Sc2ZrTaReOs3 (Pmm2)
functional: DFT (r2SCAN)
total spin moment: 0.00 μB per formula unit

VPt2Se4Te2 (C2/m)
functional: rVV10+SOC
remark: another spin order may be lower
total spin moment: 1.60 μB per formula unit

triclinic Sr16Mn8O29 (P1, no. 1)
functional: r2SCAN+U
total spin moment: 0.00 μB per formula unit

tetragonal Ti4CoAu (P4/mmm, no. 123)
functional: DFT (r2SCAN)
total spin moment: 0.50 μB per formula unit

rhombohedral Zn2Sc2O5 (R3m, no. 160)
functional: r2SCAN+rVV10
total spin moment: 0.00 μB per formula unit

cubic AlIrCo4 (F-43m, no. 216)
functional: DFT-PBEsol
remark: another spin order may be lower
total spin moment: 6.72 μB per formula unit

orthorhombic Cs2PbSn (Cmm2, no. 35)
functional: DFT (r2SCAN)
total spin moment: 0.00 μB per formula unit

rhombohedral Y3O4Cl (R-3m, no. 166)
functional: r2SCAN+rVV10
total spin moment: 0.00 μB per formula unit

monoclinic Fe2CoPd3 (P2/m, no. 10)
functional: HSE12s
remark: another spin order may be lower
total spin moment: 10.38 μB per formula unit

tetragonal SrMnInP (P4/nmm, no. 129)
functional: hybrid DFT (HSE06)
remark: another spin order may be lower
total spin moment: 4.72 μB per formula unit

Fe3V2O8 (R-3m)
functional: DFT (r2SCAN)
total spin moment: 12.00 μB per formula unit

LiMgAs (F-43m)
functional: hybrid DFT (HSE06)
total spin moment: 0.00 μB per formula unit